We ran r2SCAN+rVV10 on 27R-SiC (space group R3m) and found that its formation energy from the elements is -0.32 eV atom⁻¹. As measured, SiC (β, cubic, F-43m) has a formation enthalpy of -65.3 kJ/mol, or -0.338 eV/atom (298 K).
When hole carriers in AuGeAs (space group C2) is calculated with r2SCAN + spin-orbit coupling (remark: The undoped crystal's own electrons and holes change the coefficient by 10 μV/K or more up to 10¹⁹ per cm³ at 600 K and up to 10²⁰ at 900 K, and the second set's often at heavier doping and lower temperature too. Those values hang on the gap, and on giving electrons and holes the same relaxation time. r2SCAN usually makes a gap too narrow. HSE06 gives these bands a gap of 0.46 eV), the maximum power factor divided by relaxation time at 300 K with a Seebeck coefficient magnitude of at least 100 μV/K is 11 ×10¹⁰ W/(m K² s) and the maximum power factor divided by relaxation time at 600 K with a Seebeck coefficient magnitude of at least 100 μV/K is 53 ×10¹⁰ W/(m K² s).
When HfZr2 (space group P6/mmm) is calculated with LDA, the formation energy from the elements is -0.04 eV atom⁻¹.
When Cu3Mn3Te2O16 (space group Cm) is calculated with r2SCAN+U, the electron occupation of the 3d subshell per copper atom is 9.1, the band center ε_3d − EF of occupied Cu states is -4.23 eV, the electron occupation of the 3d subshell per manganese atom is 4.8, the band center ε_3d − EF of occupied Mn states is -4.74 eV, the electron occupation of the 5s subshell per tellurium atom is 0.7 and the band center ε_5s − EF of occupied Te states is -10.61 eV.
When SrPrAlO4 (space group I4mm) is calculated with r2SCAN, the rigidity modulus is 98 GPa and the E is 244 GPa.
We ran r2SCAN on Pt3Cu3Ga2 (space group Pmmm) and found that its 11 component of the elastic stiffness tensor in Voigt notation is 277 GPa, its 12 component of the elastic stiffness tensor in Voigt notation is 159 GPa, its 13 component of the elastic stiffness tensor in Voigt notation is 162 GPa, its 22 component of the elastic stiffness tensor in Voigt notation is 267 GPa, its 23 component of the elastic stiffness tensor in Voigt notation is 158 GPa and its 33 component of the elastic stiffness tensor in Voigt notation is 249 GPa.
When P63/mmc Hf(0001) on P63/mmc V2GaC(0001) is calculated with r2SCAN+rVV10, the W_sep is 4.40 J/m2, the shortest interatomic distance across the interface is 2.58 angstrom and the ΔΦ (Hf relative to V2GaC) is -0.41 eV.
We ran r2SCAN on the (10-11) surface of Ni3Tl2S2 (space group R-3m) (ending in half a plane of NiTl over S) and found that its WF is 4.56 eV.
We ran PBEsol+DMFT at 600 K with no U on the anions on hexagonal CoO (double counting: following, bands: pbesol, kelvin: 600) and found that its magnetic-ion contribution to the states at the poorer edge of the DMFT gap (0 if there is no gap or a wide band sets it) is 0.00 %.
We ran vdW-DF-cx on CrSe (space group P6_3/mmc) and found that its formation energy from the elements is -0.25 eV atom⁻¹.
We ran r2SCAN on LaY2Ag2Al7 (space group R-3m) and found that its C_abs/V of a small sphere in water (400–700 nm) is 13 μm²/μm³ and its C_abs/V of a small sphere in water (700–1350 nm) is 4.0 μm²/μm³.
When LaAgGeTe3 (space group P2_1/m) is calculated with r2SCAN+rVV10, the incompressibility is 40 GPa.
When Sc2IO6 (space group P4_2/mnm) is calculated with r2SCAN, the DOS(EF) (with SOC) is 0.33 per eV per atom.
When Y2AgSi3 (space group Fmmm) is calculated with r2SCAN, the ⟨V_Bader⟩(Y) is 16.0 Å³, the ⟨V_Bader⟩(Ag) is 23.1 Å³ and the ⟨V_Bader⟩(Si) is 21.4 Å³.
When the (100) surface of Zn2NCl (space group Pna21) is calculated with r2SCAN, the surface ionisation energy is 5.85 eV.
When Ba2AgP (space group R-3m) (absolute temperature 300 K) is calculated with r2SCAN+rVV10, the phonon frequency at 50% of cumulative κ_lat (grain size 100 nm) is 38 1/cm and the phonon frequency at 90% of cumulative κ_lat (grain size 100 nm) is 88 1/cm.
We ran r2SCAN+rVV10 on cubic Si(111) with a rhombohedral Bi2Te2S(0001) overlayer, lattice match 3 and found that its shortest interatomic distance across the interface is 2.60 angstrom.
When Cs2Pu(PO4)2 (space group P-3m1) is calculated with r2SCAN+U, the volume per atom is 20.3 Å3/atom.
We ran r2SCAN on the NiPt5 (001) surface (space group P4/mmm) (outermost layer Pt, subsurface Pt, Pt, Pt and Ni) and found that its WF is 5.75 eV.
We ran the RPA on formation and cohesion (on r2SCAN's orbitals) on MgGeN2 (space group I-42d) and found that its RPA formation energy is -0.69 eV atom⁻¹ and its RPA cohesive energy is 4.38 eV atom⁻¹.
We ran r2SCAN+U on CaV(BO3)2 (space group P-1) and found that its avg. on-site spring constant k of Ca is 114 N/m, its avg. on-site spring constant k of V is 386 N/m, its avg. on-site spring constant k of B is 591 N/m and its avg. on-site spring constant k of O is 324 N/m.
When SrNi4O8 (space group R-3m) is calculated with HSE06, the calculated minimum direct band gap is 1.66 eV.
We ran r2SCAN+rVV10 on K2La2PaSe6 (space group C2/m) and found that its EFG Vzz (K) is -0.94 ×10²¹ V/m², its electric field gradient asymmetry η at the potassium nucleus is 0.13, its magnitude of e²qQ/h at the K site is 1.37 MHz, its highest K NQR frequency is 0.686 MHz, its EFG Vzz (La) is 5.56 ×10²¹ V/m² and its electric field gradient asymmetry η at the lanthanum nucleus is 0.08.
We ran r2SCAN on Sc5Ru6Al (space group Immm) and found that its volume per atom is 15.8 Å3/atom.
We ran r2SCAN+rVV10 on NbSe (space group Pnma) and found that its volume per atom is 18.4 Å3/atom.
When TlNi2S2 (space group I4/mmm) is calculated with r2SCAN, the interband ε2 at 0.5 eV is 22, the interband ε2 at 0.75 eV is 14, the interband ε2 at 1 eV is 16, the interband ε2 at 1.25 eV is 9.9, the interband ε2 at 1.5 eV is 8.5 and the interband ε2 at 2 eV is 8.2.
When Cs2SiSeS2 (space group C2/m) is calculated with r2SCAN+rVV10 shifted to the HSE06 gap, the refractive index n (λ → ∞) is 1.94, the clamped-ion dielectric permittivity ε(∞) is 3.75, the refractive index at a wavelength of 589 nm is 2.00, the long-wavelength birefringence is 0.117, the Δn at 589 nm is 0.142 and the νd is 22.
When selenium incorporated on the phosphorus sublattice (SeP) in AsP5 (space group Cm) (position 2a, x/a = 0.26, y/b = 0, z/c = 0.14) is calculated with r2SCAN+rVV10 with HSE06 band edges, the unpaired electron number in the q = +1 state is 0.00, the unpaired electron number in the q = 0 state is 1 and the unpaired electron number in the q = -1 state is 0.00.
We ran r2SCAN on Ag2Mn2GeS6 (space group C2/m) and found that its ⟨μ_spin(Mn)⟩ including induced moments is 3.92 Bohr magnetons.
We ran r2SCAN on CuB4O7 (space group Cmcm) (absolute temperature 300 K) and found that its single-grain lattice thermal conductivity κl (a axis, 100 nm grain) is 12 W/mK, its lattice contribution to the thermal conductivity along b within one grain of size 100 nm is 11 W/mK and its c-axis κph within one 100 nm crystallite is 19 W/mK.
When Ca2Pt3AgZn4 (space group P-4m2) is calculated with r2SCAN, the closest Pt–Zn contact distance is 2.47 angstrom, the closest Ag–Zn contact distance is 2.57 angstrom and the closest Ca–Pt contact distance is 3.12 angstrom.
When ScPt5In2 (space group I4/mmm) is calculated with LDA (remark: doubtful: it includes the strain energy of another functional's geometry), the formation energy from the elements is -0.71 eV atom⁻¹.